Computed values

CuLa2Pt3Zn4 (#115) was studied in DFT-r2SCAN, where its formation energy relative to the convex hull equals 52 meV atom⁻¹, its cohesion energy equals 4.21 eV/atom, its DOS(E_F) equals 0.49 per eV per atom, its band-structure Sommerfeld coefficient γ_band equals 11.6 mJ/(mol K²), its theoretical density equals 10.38 g cm⁻³ and its E_form (SOC) equals -0.718 eV/atom.
Within DFT-r2SCAN, Ba6PtAu2 (P21/c) is found to have a formation energy relative to the convex hull of 8 meV atom⁻¹, a cohesion energy of 3.36 eV/atom, a DOS(E_F) of 0.75 per eV per atom, a band-structure Sommerfeld coefficient γ_band of 15.93 mJ/(mol K²), a theoretical density of 5.88 g cm⁻³ and an E_form (SOC) of -0.596 eV/atom.
Within DFT-r2SCAN, NbSnZr2 (#123) is found to have a formation energy relative to the convex hull of 82 meV atom⁻¹, a cohesion energy of 5.61 eV/atom, a DOS(E_F) of 0.73 per eV per atom, a band-structure Sommerfeld coefficient γ_band of 6.84 mJ/(mol K²), a theoretical density of 7.82 g cm⁻³ and an E_form (SOC) of -0.341 eV/atom.
Within DFT-r2SCAN, YMg4 (I4/m) is found to have a formation energy relative to the convex hull of 69 meV atom⁻¹, a cohesion energy of 2.21 eV/atom, a DOS(E_F) of 0.54 per eV per atom, a band-structure Sommerfeld coefficient γ_band of 6.40 mJ/(mol K²) and a theoretical density of 2.51 g cm⁻³.
N6Zr5 (#12) was studied in DFT-r2SCAN, where its formation energy relative to the convex hull equals 28 meV atom⁻¹, its cohesion energy equals 7.03 eV/atom, its DOS(E_F) equals 0.25 per eV per atom, its band-structure Sommerfeld coefficient γ_band equals 6.4 mJ/(mol K²) and its theoretical density equals 6.33 g cm⁻³.
Within DFT-r2SCAN, O9PaSr3Ti2 (#164) is found to have a formation energy relative to the convex hull of 56 meV atom⁻¹, a cohesion energy of 6.55 eV/atom, a DOS(E_F) of 0.21 per eV per atom, a band-structure Sommerfeld coefficient γ_band of 7.5 mJ/(mol K²), a theoretical density of 5.98 g cm⁻³ and an E_form (SOC) of -3.442 eV/atom.
Within DFT-r2SCAN, Au4In3Sn (#139) is found to have a formation energy relative to the convex hull of 64 meV atom⁻¹, a cohesion energy of 3.20 eV/atom, a DOS(E_F) of 0.37 per eV per atom, a band-structure Sommerfeld coefficient γ_band of 7.04 mJ/(mol K²), a theoretical density of 11.31 g cm⁻³ and an E_form (SOC) of -0.178 eV/atom.
Within DFT-r2SCAN, Mg8NiIn5 (I-4) is found to have a formation energy relative to the convex hull of 89 meV atom⁻¹, a cohesion energy of 2.23 eV/atom, a DOS(E_F) of 0.31 per eV per atom, a band-structure Sommerfeld coefficient γ_band of 10.4 mJ/(mol K²) and a theoretical density of 4.36 g cm⁻³.
Se3YZr (#5) was studied in r2SCAN+rVV10, where its formation energy relative to the convex hull equals 42 meV atom⁻¹, its cohesion energy equals 5.54 eV/atom, its DOS(E_F) equals 0.47 per eV per atom, its band-structure Sommerfeld coefficient γ_band equals 5.55 mJ/(mol K²) and its theoretical density equals 5.42 g cm⁻³.
Within DFT-r2SCAN, Ag5Ba2S6Yb (#12) is found to have a formation energy relative to the convex hull of 0.0 meV atom⁻¹, a cohesion energy of 3.91 eV/atom, a DOS(E_F) of 0.42 per eV per atom, a band-structure Sommerfeld coefficient γ_band of 13.7 mJ/(mol K²), a theoretical density of 6.04 g cm⁻³ and an E_form (SOC) of -1.183 eV/atom.
Within DFT-r2SCAN, AuNSc4Sn (#63) is found to have a formation energy relative to the convex hull of 85 meV atom⁻¹, a cohesion energy of 5.04 eV/atom, a DOS(E_F) of 0.55 per eV per atom, a band-structure Sommerfeld coefficient γ_band of 9.10 mJ/(mol K²), a theoretical density of 6.19 g cm⁻³ and an E_form (SOC) of -1.115 eV/atom.
Within DFT-r2SCAN, Cu4Mg3 (#139) is found to have a formation energy relative to the convex hull of 89 meV atom⁻¹, a cohesion energy of 2.99 eV/atom, a DOS(E_F) of 0.31 per eV per atom, a band-structure Sommerfeld coefficient γ_band of 5.18 mJ/(mol K²) and a theoretical density of 5.15 g cm⁻³.